DFT results

r²SCAN run on LaAu4 (space group I4/mmm) finished: unit cell volume (Z = 2) = 217.5 Å³
PBEsol run on calcium pyroselenite (CaSe2O5) (space group C2/c, no. 15) finished: conventional cell volume (Z = 4) = 505.6 Å³
r²SCAN run on La8ZnAl2 (space group Immm, no. 71) finished: unit cell volume (22 atoms) = 683.8 Å³
r²SCAN run on double perovskite Sr2GdRuO6 finished: volume of the unit cell = 278.4 Å³, number of atoms in the cell = 20
PET-OMAD-S (machine-learned potential) run on cubic potassium magnesium trichloride finished: volume of the conventional unit cell = 120.5 Å³, number of formula units Z = 1
r2SCAN+rVV10 run on GdBiTe3 (space group R3m, no. 160) finished: unit cell volume (hexagonal axes, Z = 3) = 523.2 Å³, volume per atom = 34.88 Å³
WC run on Cd4HgSeTe4 (space group R3m, no. 160) finished: conventional cell volume (hexagonal axes, 30 atoms) = 978.8 Å³
GFN1-xTB (tight binding) run on NbWMoReS8 (space group Pmm2, no. 25) (remark: doubtful: it relaxed to a cell whose proportions differ from the given one's by over 8%) finished: unit-cell volume = 202.3 Å³, number of formula units Z = 1